Simulation summary

r²SCAN+rVV10 run on ScC3Bi4 (P3) finished: E_form = -0.18 eV per atom
r²SCAN run on SrSnO3 (P21/c, monoclinic) finished: E_form = -2.41 eV per atom
r²SCAN run on Ta2Pd9Ga (P4/mmm, tetragonal) finished: E_form = -0.46 eV per atom
r²SCAN+rVV10 run on MgGa2SnAs4 (I-42m, tetragonal) finished: E_form = -0.40 eV per atom
PET-MAD-S 1.6 (machine-learned potential) run on Zr3Pd4Sb4 (I-42m, tetragonal) finished: E_form = -0.79 eV per atom
r²SCAN run on LaTaO4 (C2/c) finished: E_form = -3.52 eV per atom
r²SCAN+rVV10 run on AgAlSiTe4 (I-4, tetragonal) finished: E_form = -0.27 eV per atom
r²SCAN+D3(BJ) run on Mo2S3Se (R3m, rhombohedral) finished: E_form = -0.98 eV per atom
LDA run on CoNi2Ge (P4/mmm, tetragonal) finished: E_form = -0.26 eV per atom
r²SCAN run on La7Ni2S2 (Imm2, orthorhombic) finished: E_form = -0.88 eV per atom
r²SCAN+rVV10 run on Ba5PtAs2O (Cmc21, orthorhombic) finished: E_form = -1.54 eV per atom
optB88-vdW run on AlGa2SbO7 (Cm) (remark: doubtful: it includes the strain energy of another functional's geometry) finished: E_form = -1.97 eV per atom